Task: estimate the r2SCAN result for CaRu<sub>2</sub>O<sub>6</sub> (space group No. 162).
Answer: volume of the conventional unit cell (9 atoms) 112.5 Å³